formula	space group	system	functional	result
Sr3Cr2ZrO9	C2	-	r2SCAN+U	m<sub>h</sub>* (∥ b) 1.8 m₀; hole effective mass along a direction 14° from [10−1] 11 m₀
MgMn<sub>3</sub>O<sub>7</sub>	R-3	-	r2SCAN+U	specific heat at constant volume at 298 K 0.627 J/(g K)
SrAgW2O8	P-1	-	r2SCAN shifted to the HSE06 gap	refractive index extrapolated to infinite wavelength 2.40; high-frequency dielectric constant 5.75; Δn (long-wavelength limit) 0.874; refractive-index anisotropy at 589 nm 0.584; energy at which direct absorption first reaches 1 per micrometre 1.89 eV; calculated absorption edge offset above E<sub>g</sub> 0.25 eV
NiPtSi	Pnma	(210)-oriented surface, slab: large	r²SCAN	ΔE_H* (r2SCAN) -0.50 eV; E<sub>ads</sub> of CO (r2SCAN) -1.61 eV; r2SCAN adsorption energy of H relative to that of CO 1.11 eV
NaBeCrTe3	Cmcm	-	r2SCAN+rVV10	Cr spin moment magnitude (with SOC) 3.27 Bohr magnetons; total spin magnetization with SOC 3.06 μB per formula unit
Sr2CuCrO3S	Pmmn	spins parallel	M08-HX	highest spin magnetic moment among all atomic sites 2.865 Bohr magnetons
K<sub>3</sub>PaSe<sub>8</sub>	I-42m	-	r2SCAN+rVV10	formation energy relative to the convex hull 2 meV/atom; atomization energy per atom 3.68 eV/atom; crystallographic density D<sub>x</sub> 4.37 g/cm3; formation enthalpy with spin-orbit coupling -1.078 eV/atom
KYP<sub>2</sub>O<sub>7</sub>	Cmcm	holes	HSE06 with spin–orbit coupling	absolute Seebeck coefficient S(T = 900 K) at doping level N = 1e+18 cm⁻³ 830 μV K⁻¹; absolute Seebeck coefficient S(T = 900 K) at doping level N = 1e+19 cm⁻³ 632 μV K⁻¹; absolute Seebeck coefficient S(T = 900 K) at doping level N = 1e+20 cm⁻³ 434 μV K⁻¹; absolute Seebeck coefficient S(T = 900 K) at doping level N = 1e+21 cm⁻³ 238 μV K⁻¹
ordered GaAs<sub>0.875</sub>P<sub>0.125</sub>	F-43m	-	r2SCAN with spin–orbit coupling	thermopower of the undoped material at 600 K assuming DOS-proportional scattering -824 μV K⁻¹; thermopower of the undoped material at 900 K assuming DOS-proportional scattering -544 μV K⁻¹
NaTl<sub>2</sub>WF<sub>6</sub>	C2/m	-	r2SCAN+U	tungsten site moment 1.50 Bohr magnetons
wurtzite BeTe	P63mc	-	G0W0@r2SCAN, with spin-orbit coupling where it matters, at 300 K	m*<sub>DOS</sub> (holes, G0W0) 0.37 m₀
Zr<sub>3</sub>Ni<sub>2</sub>PtZn<sub>3</sub>	P-62m	-	r²SCAN	Ni quadrupolar coupling constant C<sub>Q</sub> (absolute value) 26.0 MHz; highest nuclear quadrupole resonance frequency of nickel 13.0 MHz; principal EFG component V<sub>zz</sub> at the Zn site 1.43 ×10²¹ V/m²; EFG asymmetry (Zn) 0.24; Zn quadrupolar coupling constant C<sub>Q</sub> (absolute value) 4.22 MHz; highest nuclear quadrupole resonance frequency of zinc 1.25 MHz